Simulation summary

tetragonal Au4 Mg1 Ti1 (P4/mmm) by r²SCAN → bulk modulus 131 GPa
monoclinic Ag1 Ga5 Se8 (C2) by r²SCAN → bulk modulus 41 GPa
LiH (Fm-3m) by PBE → bulk modulus 36 GPa; vs measured: bulk modulus = 36 GPa (NaCl)
Ca2LaSe3 (P-3m1) by r²SCAN+rVV10 → bulk modulus 60 GPa
monoclinic Mn1 Nb1 Pd1 Se4 (Cm) by r²SCAN → bulk modulus 47 GPa
hexagonal barium metasilicate (P6_3/mmc) by r²SCAN → bulk modulus 108 GPa
orthorhombic La2 Sn7 Y1 (Cmmm) by r²SCAN → bulk modulus 58 GPa
PrFe2Si2 (I4/mmm) by r²SCAN → bulk modulus 117 GPa
rhombohedral Al2 Mo3 V3 (R32) by r²SCAN → bulk modulus 202 GPa
Sc2TiInO (P4/mmm) by HSE06 → bulk modulus 106 GPa
monoclinic Ca1 Ge2 Ru1 (P2_1/m) by r²SCAN → bulk modulus 96 GPa
rhombohedral Co6 Ga3 Ge1 Mn6 (R-3m) by r²SCAN → bulk modulus 146 GPa
tetragonal Mg1 Ru3 V2 (P4/mmm) by r²SCAN → bulk modulus 196 GPa
tetragonal Ga1 La1 Zn3 (I4mm) by r²SCAN → bulk modulus 78 GPa
rhombohedral tribarium diarsenate (R-3m) by r²SCAN → bulk modulus 78 GPa
Ca3La3Pd4 (Amm2) by r²SCAN → bulk modulus 52 GPa